Computed values

According to DFT (PBEsol), HgMgSe2 (space group No. 156) has a conventional cell volume of 110.3 Å³, a number of formula units Z of 1 and a volume per atom of 27.58 Å³.

According to DFT (r2SCAN), HfZrTi2O8 (space group No. 47) has a unit cell volume of 139.2 Å³ and a number of formula units Z of 1.

At the DFT (r2SCAN) level, sodium hexafluoroarsenate(V) (space group No. 225) shows a conventional cell volume (Z = 4) of 513.9 Å³.

At the PET-OMat-S (machine-learned potential) level, CaCu2Zn2 (space group No. 139) shows a cell volume (Z = 2) of 178.6 Å³ and a volume per atom of 17.86 Å³.

According to DFT-LDA, Ga4P2AsSb (space group I-42m) has a unit-cell volume (16 atoms) of 358.7 Å³.

At the DFT (PBEsol) level, SrPdAg4 (space group P-6m2) shows a unit-cell volume of 120.9 Å³ and a number of atoms in the cell of 6.

At the hybrid DFT (HSE06) level, FeGeN2 (space group No. 194) shows a unit cell volume of 82.10 Å³ and a number of formula units Z of 2.

At the DFT (r2SCAN) level, K3GdGe3O8(OH)2 (space group No. 62) shows a cell volume V of 1140 Å³ and a number of atoms in the cell of 76.

At the DFT (r2SCAN) level, Tb3Co2Zn3 (space group No. 63) shows a unit cell volume of 618.6 Å³, a number of formula units Z of 4 and a volume per atom of 19.33 Å³.

According to DFT (r2SCAN), CsPdAs (space group No. 14) has a volume of the unit cell of 367.2 Å³ and a number of formula units Z of 4.

According to DFT (r2SCAN), Mg6RuGa2 (space group P-62m) has a cell volume V of 167.8 Å³ and a number of atoms in the cell of 9.

According to PET-OMat-S (machine-learned potential), CaNb2Ru3 (space group No. 123) has a unit cell volume (Z = 1) of 105.4 Å³.

At the SCAN+rVV10 level, ZrAl2Si (space group No. 63) shows a unit cell volume (16 atoms) of 264.7 Å³.

According to SevenNet-0 (machine-learned potential), HfTi2SnC4 (space group P3m1) has a conventional cell volume (Z = 1) of 116.1 Å³.

At the AM05 level, CoNi2Sn3 (space group P-3m1) shows a conventional cell volume (6 atoms) of 91.38 Å³.

According to r2SCAN+rVV10, Sb2O2Te (space group No. 139) has a conventional cell volume (Z = 2) of 184.1 Å³.